Crystal  Symmetry  System  Theory  Remark  Seebeck coefficient α for a doping density of 1e+18/cm³ at 300 K [uV/K]  Seebeck coefficient α for a doping density of 1e+19/cm³ at 300 K [uV/K]  Seebeck coefficient α for a doping density of 1e+20/cm³ at 300 K [uV/K]  Seebeck coefficient α for a doping density of 1e+21/cm³ at 300 K [uV/K]
orthorhombic PdPS  Pbcn  p-type carriers  HSE06 with spin–orbit coupling  -  733  534  336  137
tetragonal Zr₂TiO₆  P4₂/mnm  conduction electrons  HSE06 with spin–orbit coupling  -  -753  -555  -357  -169
orthorhombic Sn(AsO₄)F  Pnma  p-type carriers  r2SCAN with spin–orbit coupling  -  695  497  305  139
Sr2MgWO6  I4/m  electrons  HSE06 with spin–orbit coupling  -  -680  -482  -288  -119
monoclinic InSbTe₃  P2₁/m  p-type carriers  HSE06 with spin–orbit coupling  -  -6  0  42  43
triclinic CaWON₂  P1  conduction electrons  HSE06 with spin–orbit coupling  -  -501  -307  -143  -39
InAl2P3  Cc  electrons  r2SCAN with spin–orbit coupling  -  -436  -252  -110  -31
Cu4HfTe4  I-42m  holes  HSE06 with spin–orbit coupling  -  483  295  158  76
orthorhombic Cu₃TaTe₂Se₂  Cmm2  conduction electrons  r2SCAN with spin–orbit coupling  The undoped crystal's own electrons and holes change the coefficient by 10 μV/K or more up to 10¹⁸ per cm³ at 900 K, and the second set's often at heavier doping and lower temperature too. Those values hang on the gap, and on giving electrons and holes the same relaxation time. r2SCAN usually makes a gap too narrow. HSE06 gives these bands a gap of 1.73 eV  -592  -396  -216  -71
β-HfNBr  -  p-type carriers  HSE06 with spin–orbit coupling  -  511  315  134  32
monoclinic Ba₂Hf₃O₈  C2/m  p-type carriers  r2SCAN with spin–orbit coupling  -  766  567  369  173
orthorhombic Cs₂SnAs₂  Ibam  conduction electrons  r2SCAN with spin–orbit coupling  -  -670  -472  -277  -101